Computed values

According to PBEsol, GeHgSe (P2_1/m) has a volume of the unit cell of 142.3 Å³ and a number of atoms in the cell of 6.

At the LDA level, GeSb2Te4 (R-3m) shows a cell volume V (hexagonal axes, Z = 3) of 608.5 Å³.

At the r2SCAN level, RuPo2 (Pnnm) shows a volume of the conventional unit cell (6 atoms) of 155.8 Å³ and a volume per atom of 25.96 Å³.

At the LDA level, CuInO6Sn2 (Amm2) shows a cell volume (Z = 2) of 261.3 Å³.

According to r2SCAN, BY2 (R-3m) has a conventional cell volume (hexagonal axes, Z = 3) of 239.8 Å³.

According to PBEsol, Pb2SnSeTe2 (Cm) has a unit cell volume of 742.6 Å³ and a number of atoms in the cell of 24.

At the rVV10 level, MgGaPd2 (Fm-3m) shows a cell volume V (16 atoms) of 250.5 Å³.

At the HSE06 level, AuI2Tl (I4/mcm) shows a unit cell volume (Z = 4) of 645.4 Å³.

According to PBEsol, Ti2IrO5 (C2/m) (remark: doubtful) has a volume of the unit cell of 364.7 Å³ and a number of formula units Z of 4.

According to r2SCAN, AlGa2InP4 (P-42m) has a cell volume of 172.6 Å³ and a number of formula units Z of 1.

At the HSE06 level, Br6CaLi2Mg (R3) shows a unit cell volume (hexagonal axes, Z = 3) of 786.7 Å³.

At the LDA level, Br4CuGa (C2/m) shows a unit cell volume of 281.7 Å³ and a number of formula units Z of 2.

According to PET-OMAD-S (machine-learned potential), bct In (remark: doubtful) has a unit cell volume (2 atoms) of 51.19 Å³.

At the AM05 level, NaS2Yb (R-3m) shows a unit cell volume (hexagonal axes, Z = 3) of 262.3 Å³.

According to PET-OMat-S (machine-learned potential), Hf2KO6Sc (Pmm2) has a volume of the unit cell of 140.2 Å³ and a number of formula units Z of 1.

According to PBE+U, CdCoF6Na (P321) has a unit cell volume of 366.1 Å³ and a number of atoms in the cell of 27.

At the HSE06 level, MoS4Sr (I4_1/amd) shows a conventional cell volume of 705.3 Å³ and a number of formula units Z of 4.

According to r²SCAN+rVV10, MoAg (Pm-3m) has a unit cell volume (Z = 1) of 32.53 Å³.

At the r2SCAN level, CuTa2O6 (Pbcn) shows a cell volume V (Z = 4) of 402.8 Å³.

According to HSE06+D3(BJ), P2Te5 (C2/m) has a volume of the unit cell of 371.2 Å³ and a number of formula units Z of 2.

At the r2SCAN level, Nb2O7Sn (C2/c) shows a unit cell volume of 483.2 Å³, a number of formula units Z of 4 and a volume per atom of 12.08 Å³.

At the HSEsol level, Cr3Si-type AlMo3 shows a unit cell volume (8 atoms) of 117.0 Å³.

According to HISS, Au3CaSi6Sr2 (C2/m) has a conventional cell volume of 505.8 Å³ and a number of formula units Z of 2.

According to HSE06, PtS (R3m) has a unit cell volume (hexagonal axes, 18 atoms) of 300.7 Å³.